First-principles data

## Be2CaGe2 in I4/mmm
r2SCAN results
density: 4.22 g/cm³
energy above competing phases: 45 meV/atom
cohesive energy: 3.78 eV/atom
states at Fermi level: 0.20 per eV per atom
measured: Be2CaGe2 (Be2CaGe2 type, P4/nmm): density 4.21 g/cm³ (X-ray diffraction)